First-principles data

Calculations on cubic BaMoO3 (100)/hexagonal lithium peroxide (10-12) with r2SCAN+rVV10 yield a minimum interfacial distance of 1.75 Å and an interface dipole (ID) of -0.94 eV.
With r2SCAN+rVV10, we obtain for tetragonal dimolybdenum boride (001)/tetragonal zinc indium selenide (100) a minimum interfacial distance of 2.59 Å and an interface dipole (ID) of -0.67 eV.